{"compound": "TiCr2La2RaO9", "space_group": "No. 65", "method": "r2SCAN+U shifted to the HSE06 gap", "threshold energy for direct absorption of 1 per micrometer [eV]": 3.49, "theoretical blueshift of the absorption onset from the bandgap [eV]": 0.04, "threshold energy for direct absorption of 10 per micrometer [eV]": 3.95, "coefficient of direct absorption for 589 nm light [per μm]": 0.00, "ideal solar cell efficiency for a 0.5 μm thick absorber with direct absorption only [%]": 1.3}
{"compound": "YGdH2Br4", "space_group": "No. 187", "method": "r2SCAN+rVV10", "theoretical smallest direct band-gap energy Eg,dir [eV]": 3.31}
{"compound": "U2BiCs3S9", "space_group": "No. 164", "method": "r2SCAN+rVV10", "valence-band separation Ev1 − Ev2 [eV]": 0.00}
{"compound": "PdBaSi", "space_group": "No. 14", "method": "r2SCAN", "bare Drude plasma energy [eV]": 2.24, "lowest of the three principal unscreened plasma energies [eV]": 1.72, "lowest plasmon energy ħω_pl [eV]": 10.79, "plasmonic quality factor −ε1/ε2 at 633 nm": 0.09, "absorptance averaged over the solar spectrum in the opaque limit [%]": 51, "fraction of daylight transmitted by a 10-nm-thick film [%]": 40}
{"compound": "a-Al3NO3", "system": "Al-site Eu (Eu_Al), mean across sites", "method": "HSE06", "remark": "this method missed its lab check in oxides; a learned potential made the glass", "0 → -1 charge transition level above the valence band top, atoms fixed in the relaxed structure of charge state 0 [eV]": 4.07, "vertical charge transition level below the CBM, charge 0 to -1 [eV]": 0.50, "-1 → 0 charge transition level above the valence band top, atoms fixed in the relaxed structure of charge state -1 [eV]": 1.84, "vertical charge transition level below the CBM, charge -1 to 0 [eV]": 2.73}
{"compound": "CoFe3", "space_group": "No. 129", "method": "r2SCAN", "shear modulus μ [GPa]": 87.7, "elastic modulus [GPa]": 228, "transverse contraction ratio": 0.30, "density [g/cc]": 8.14, "bulk modulus [GPa]": 188, "universal elastic anisotropy (AU)": 0.79}
{"compound": "iron-gallium-boron metallic glass (56 at.% Fe, 9 at.% Ga and 35 at.% B)", "method": "r2SCAN", "remark": "a learned potential made the glass", "density [g/cc]": 7.03}
{"compound": "Pt2SrBa", "space_group": "No. 38", "method": "r2SCAN", "Fermi-level density of states [per eV per atom]": 0.10}
{"compound": "β-BiF3", "method": "r2SCAN", "root-mean-square displacement of Bi along one axis at 0 K [angstrom]": 0.032, "root-mean-square displacement of F along one axis at 0 K [angstrom]": 0.068}
{"compound": "Ce2PoO6", "space_group": "No. 164", "method": "HSE06", "theoretical band gap Eg [eV]": 2.9}
{"compound": "Sc3Te4", "space_group": "No. 12", "method": "r2SCAN+D3(BJ)-ATM", "remark": "doubtful: it includes the strain energy of another functional's geometry", "heat of formation [eV per atom]": -1.5}
{"compound": "Ir2CoMoV2Si3", "space_group": "No. 38", "method": "MACE-MPA-0 (machine-learned potential)", "wavenumber of the lowest-lying optical phonon at the Brillouin zone centre (negative if imaginary) [cm⁻¹]": 96.47}
{"compound": "Hg4MnHf", "space_group": "No. 129", "method": "r2SCAN", "maximum local moment m_max [μB]": 3.54, "saturation magnetization [T]": 0.00, "absolute value of the spin polarization at EF [%]": 0.00, "E(lowest non-FM order) − E(FM) [meV per magnetic atom]": -174.1}
{"compound": "Ru4SrBaGe2AsP", "space_group": "No. 38", "method": "HSE06", "theoretical band gap Eg [eV]": 0.0}
{"compound": "GaPtRuMg", "space_group": "No. 47", "method": "r2SCAN", "heat of formation [eV per atom]": -0.5}
{"compound": "Bi2Sb2Te3Se3", "space_group": "R3m", "system": "electrons", "method": "r2SCAN + SOC", "remark": "The undoped crystal's own electrons and holes change the coefficient by 10 μV/K or more up to 10¹⁹ per cm³ at 300 K, up to 10¹⁹ at 600 K and up to 10²⁰ at 900 K, and the second set's often at heavier doping and lower temperature too. Those values, of which some even have their sign reversed, hang on the gap, and on giving electrons and holes the same relaxation time. r2SCAN usually makes a gap too narrow. HSE06 gives these bands a gap of 0.06 eV", "Seebeck coefficient at 900 K and a carrier concentration of 1e+20 cm⁻³ [μV/K]": -105}
{"compound": "alpha-MoCl3", "space_group": "C2/m", "method": "r2SCAN+rVV10", "largest local spin magnetic moment μ_spin [μB]": 1.863}
{"compound": "amorphous Sb47Te29S24", "method": "r2SCAN with HSE06's shift", "remark": "a learned potential made the glass; this method failed a lab check: Tauc gap, between like materials", "theoretical optical band gap (Tauc) [eV]": 0.700}
{"compound": "InAu5Ca", "space_group": "No. 119", "method": "r2SCAN", "average Bader charge of Ca [e]": 1.49, "average Bader charge of Au [e]": -0.47, "average Bader charge of In [e]": 0.87}
{"compound": "C4H12N2O13Sr2", "space_group": "No. 2", "method": "r2SCAN+rVV10", "average Bader charge of Sr [e]": 1.70, "average Bader charge of C [e]": 0.82, "average Bader charge of O [e]": -0.96, "average Bader charge of N [e]": 0.89, "average Bader charge of H [e]": 0.34}
{"compound": "Mn3Rh", "space_group": "P-4m2", "system": "+3.6% shear strain between [001] and [110]", "method": "MACE-MPA-0 (machine-learned potential)", "remark": "doubtful", "energy relative to the unstrained structure [meV atom⁻¹]": 6.733, "shear stress σs [GPa]": 4.690}
{"compound": "RbTlGeOSeS", "space_group": "C2/m", "method": "r2SCAN+rVV10", "electron effective mass at 18° from the a axis [m₀]": 0.51, "effective mass of electrons at an angle of 18° to the normal of the ab plane [m₀]": 0.93, "me*[010] [m₀]": 3.0}
{"compound": "cubic Sc2O3", "space_group": "No. 206", "system": "Sc-site vacancy (V_Sc), Wyckoff position 8a (0, 0, 0)", "method": "r2SCAN with HSE06 band edges", "E_ZPL (electron capture, initial charge -2) [eV]": 3.99, "structural relaxation energy after a defect of charge -2 captures an electron [eV]": 1.13, "average vibrational quantum for electron capture by a centre of charge -2 [meV]": 61, "lower bound on the Huang–Rhys factor S for electron capture in charge state -2": 18.5, "classical electron capture barrier for charge state -2 [eV]": 1.81, "free-to-bound emission peak (radiative electron capture, initial q = -2) [eV]": 2.86}
{"compound": "monoclinic MoSm2O6", "method": "r2SCAN", "F_vib including zero-point energy at 50 K [meV atom⁻¹]": 65, "F_vib including zero-point energy at 100 K [meV atom⁻¹]": 63, "F_vib including zero-point energy at 200 K [meV atom⁻¹]": 53, "F_vib including zero-point energy at 298 K [meV atom⁻¹]": 35, "F_vib including zero-point energy at 600 K [meV atom⁻¹]": -57, "F_vib including zero-point energy at 1000 K [meV atom⁻¹]": -234}
{"compound": "C11H14N2OS", "space_group": "No. 2", "method": "r2SCAN+rVV10", "E above hull [meV atom⁻¹]": 131, "cohesive energy Ec [eV per atom]": 4.75, "density [g/cc]": 1.39}
{"compound": "HfZrTi2Te8", "space_group": "P2/m", "system": "1 + 1 superlattice", "method": "r2SCAN+D3(BJ)", "Zr–neighbour distance averaged over the 6 closest atoms [angstrom]": 2.874, "Hf–neighbour distance averaged over the 6 closest atoms [angstrom]": 2.852}
{"compound": "Ga2NaCsCl8", "space_group": "No. 148", "method": "r2SCAN+rVV10", "cesium electric field gradient (Vzz) [×10²¹ V/m²]": -0.92, "quadrupole asymmetry parameter for cesium": 0.00, "unsigned quadrupole coupling constant (QCC) of Cs [MHz]": 0.076, "highest zero-field quadrupole resonance frequency of the Cs nuclei [MHz]": 0.016, "sodium electric field gradient (Vzz) [×10²¹ V/m²]": -0.056, "quadrupole asymmetry parameter for sodium": 0.00}
{"compound": "ZrTi2SeTe5", "space_group": "No. 156", "method": "HSE06+D3(BJ)", "mean density of states in a window of roughly ±0.2 eV centred on EF [states/eV per atom]": 0.223}
{"compound": "GaB2P3", "space_group": "No. 156", "method": "HISS", "speed of sound (shear waves, polycrystal) [km s⁻¹]": 5.671, "θD from elastic constants [K]": 769.4}
{"compound": "CsRbRu2S4", "space_group": "Cm", "method": "r2SCAN+rVV10", "per-atom electron population of the occupied Cs(5p) states": 6.0, "centre of gravity of the occupied Cs 5p states with respect to the top of the valence band [eV]": -8.79, "per-atom electron population of the occupied Rb(4p) states": 6.0, "centre of gravity of the occupied Rb 4p states with respect to the top of the valence band [eV]": -11.61, "per-atom electron population of the occupied Ru(4d) states": 6.9, "centre of gravity of the occupied Ru 4d states with respect to the top of the valence band [eV]": -3.28}
{"compound": "CdHgTe2", "space_group": "No. 115", "system": "neutral Hg-site vacancy (V_Hg), Hg-rich", "method": "r2SCAN+rVV10", "defect formation enthalpy ΔHf [eV]": 1.5}
{"compound": "Pd7Fe(114) surface", "space_group": "No. 139", "system": "outermost layer Pd7Fe, subsurface Pd7Fe", "method": "r2SCAN", "mean in-plane tensile surface stress [N/m]": 2.2}